V8Ga (space group I4/mmm) was studied in DFT-r2SCAN, where its plasma energy ħω_p equals 3.10 eV, its root mean square (RMS) electron velocity on the Fermi surface equals 2.24 ×10⁵ m/s, its electrical resistivity times electron MFP equals 12.3 ×10⁻¹⁶ Ω m², its minimum plasma frequency equals 2.32 eV, its ω_p,max equals 4.25 eV and its product of resistivity and electron mean free path along the most favourable axis equals 6.85 ×10⁻¹⁶ Ω m². Within DFT-r2SCAN, intermetallic LaRh (space group Cmcm) is found to have a R at λ = 450 nm of 55 %, a R at λ = 550 nm of 58 %, a R at λ = 633 nm of 58 % and a R at λ = 650 nm of 58 %. Within r²SCAN+rVV10, C10H6Br4Cl2CoN2 (space group P-4b2) is found to have a Co-site V_zz of 10.7 ×10²¹ V/m², an asymmetry parameter of the electric field gradient at Co of 0.49, a modulus of the cobalt nuclear quadrupole coupling e²Qq/h of 109 MHz, a maximum cobalt nuclear quadrupole resonance (NQR) frequency of 22.7 MHz, a N-site V_zz of -6.73 ×10²¹ V/m² and an asymmetry parameter of the electric field gradient at N of 0.19. Within DFT-r2SCAN, Ti2N (space group P-3m1) is found to have a ρ_0λ within the basal plane of 9.317 10⁻¹⁶ Ω m² and a ρ_0λ along c of 7.695 10⁻¹⁶ Ω m². Within r²SCAN+rVV10, La4AgTe2Se (space group P2/m) is found to have a formation energy per atom of -1.51 eV per atom. Free carriers (electrons) in barium aluminum niobium oxide (BaAlNbO5) (space group C2/c) was studied in HSE06 + spin-orbit coupling, where its thermoelectric power at 900 K and a carrier density of 1e+18 cm⁻³ equals -808 uV/K, its thermoelectric power at 900 K and a carrier density of 1e+19 cm⁻³ equals -610 uV/K, its thermoelectric power at 900 K and a carrier density of 1e+20 cm⁻³ equals -411 uV/K and its thermoelectric power at 900 K and a carrier density of 1e+21 cm⁻³ equals -214 uV/K. Within DFT-r2SCAN, Nb4InC2P (space group P-6m2) is found to have a cell length a of 3.250 Å and a lattice parameter c of 12.94 Å. barium tin sulfide (BaSn3S4) (space group Pm) was studied in r²SCAN+rVV10, where its theoretical band gap equals 1.02 eV. Within DFT-PBEsol, Ca2SbF (space group Pmmn) is found to have a volume per atom of 24.7 Å³ per atom. Cs2RbKCl2F2 (space group P2/m) was studied in DFT-PBEsol, where its formation energy per atom equals -2.24 eV per atom. silver palladium oxide (AgPdO2) (space group C2/m) was studied in DFT-r2SCAN, where its hull distance equals 31 meV/atom, its atomisation energy per atom equals 3.57 eV per atom and its mass per unit volume equals 7.52 g cm⁻³. Within r²SCAN + spin-orbit coupling, intermetallic V2Fe3Pt4 (space group C2/m) is found to have a magnetocrystalline anisotropy energy per unit volume of 0.74 MJ/m³, an anisotropy energy E_ani of 0.12 meV per magnetic atom, a magnetocrystalline anisotropy field μ₀H_A of 3.3 T, a dimensionless magnetic hardness (κ) of 1.73, a theoretical limit of the magnetic energy product (BH)_max of 62 kJ/m³ and a spin-only magnetisation of 0.56 T.